Computed values

* trigonal CaMg<sub>2</sub>Sb<sub>2</sub> (0001)/cubic SiGe (110) heterojunction, coincidence cell 2: r2SCAN+rVV10 with HSE06 band edges valence band lineup (CaMg<sub>2</sub>Sb<sub>2</sub> measured from SiGe) -0.167 eV, conduction band lineup (CaMg<sub>2</sub>Sb<sub>2</sub> measured from SiGe) -0.000721 eV
* Cr1 Rh2 (I4/mmm, tetragonal): TM ΔE<sub>f</sub> 0.0 eV per atom